Rb2UOS3 (space group Immm) by r2SCAN+rVV10 shifted to the HSE06 gap → computed optical absorption onset relative to Eg 0.02 eV, absorption threshold for vertical transitions at α = 10 μm⁻¹ 2.04 eV, ideal solar conversion efficiency of a 0.5 micron thick PV cell without phonon-assisted absorption 28.6 %
Cs2CoPd2S4 (space group Fmmm) by r2SCAN+rVV10 shifted to the HSE06 gap → computed optical absorption onset relative to Eg 0.25 eV, absorption threshold for vertical transitions at α = 10 μm⁻¹ 2.59 eV, optical absorption coefficient for vertical transitions at a wavelength of 589 nm 0.00 per μm, ideal solar conversion efficiency of a 0.5 micron thick PV cell without phonon-assisted absorption 15.6 %
Na3UI2Br6 (space group C2/m) by r2SCAN+U shifted to the HSE06 gap → computed optical absorption onset relative to Eg 0.04 eV, absorption threshold for vertical transitions at α = 10 μm⁻¹ 1.62 eV, optical absorption coefficient for vertical transitions at a wavelength of 589 nm 4.4 per μm, ideal solar conversion efficiency of a 0.5 micron thick PV cell without phonon-assisted absorption 28.8 %
AgTe2F11 (space group Ima2) by r2SCAN shifted to the HSE06 gap → computed optical absorption onset relative to Eg 0.28 eV, absorption threshold for vertical transitions at α = 10 μm⁻¹ 5.63 eV, optical absorption coefficient for vertical transitions at a wavelength of 589 nm 0.00 per μm, ideal solar conversion efficiency of a 0.5 micron thick PV cell without phonon-assisted absorption 3.4 %
Tl2Ge2Se5 (space group C2/c) by r2SCAN+rVV10 shifted to the HSE06 gap → computed optical absorption onset relative to Eg 0.18 eV, absorption threshold for vertical transitions at α = 10 μm⁻¹ 2.60 eV, optical absorption coefficient for vertical transitions at a wavelength of 589 nm 0.00 per μm, ideal solar conversion efficiency of a 0.5 micron thick PV cell without phonon-assisted absorption 15.1 %
KFeSeS (space group C2) by r2SCAN+rVV10 shifted to the HSE06 gap → computed optical absorption onset relative to Eg 0.21 eV, absorption threshold for vertical transitions at α = 10 μm⁻¹ 2.73 eV, optical absorption coefficient for vertical transitions at a wavelength of 589 nm 0.00 per μm, ideal solar conversion efficiency of a 0.5 micron thick PV cell without phonon-assisted absorption 13.4 %
Zn2NiTeO6 (space group C2/c) by r2SCAN+U shifted to the HSE06 gap → computed optical absorption onset relative to Eg 0.91 eV, absorption threshold for vertical transitions at α = 10 μm⁻¹ 4.35 eV, optical absorption coefficient for vertical transitions at a wavelength of 589 nm 0.00 per μm, ideal solar conversion efficiency of a 0.5 micron thick PV cell without phonon-assisted absorption 3.4 %
Bi5Os2O12 (space group C2/m) by r2SCAN shifted to the HSE06 gap → computed optical absorption onset relative to Eg 0.15 eV, absorption threshold for vertical transitions at α = 10 μm⁻¹ 1.42 eV, optical absorption coefficient for vertical transitions at a wavelength of 589 nm 14 per μm, ideal solar conversion efficiency of a 0.5 micron thick PV cell without phonon-assisted absorption 24.9 %